First-principles data

| formula | symmetry | case | theory | remark | result |
|---|---|---|---|---|---|
| C8H18N2NiP2S2 | P2_1/c, No. 14 | - | r²SCAN+rVV10 | - | volume 10.4 Å³ per atom |
| Tb(NO3)3 | P2_1/c, No. 14 | - | HSE | 4f levels left out | theoretical least direct gap 5.35 eV |
| La4RuAu | C2/c | - | r²SCAN | - | shear modulus 15.0 GPa; Young's modulus 40.1 GPa; Poisson ratio 0.33; density 7.90 g/cm³; hydrostatic bulk modulus 39.1 GPa; universal anisotropy index 0.48 |
| BaTe3 | P-42_1m, No. 113 | - | r²SCAN+rVV10 | - | energy above hull 0.0 meV/atom; cohesive energy 3.52 eV/atom; density 6.16 g/cm³; formation energy with spin-orbit coupling -1.081 eV/atom |
| Si | C2/m | at 300 K | r²SCAN | - | lattice thermal conductivity within one 100 nm grain (a) 14 W/(m K); lattice thermal conductivity within one 100 nm grain (b) 32 W/(m K); lattice thermal conductivity within one 100 nm grain (c) 18 W/(m K) |
| NaCu3ZrSe2S2 | Cmm2, No. 35 | - | r²SCAN+SOC | - | formation energy -0.87 eV per atom |
| Ni3AgCu2Al2 | Pmmm, No. 47 | using the Pt3AgCu2Al2 cell parameters | rMGGAC | - | density of states within about 0.2 eV of the Fermi level 0.486 states/eV per atom |
| Hg2GePo4 | I-4 | - | r²SCAN+rVV10 | - | formation energy -0.01 eV per atom |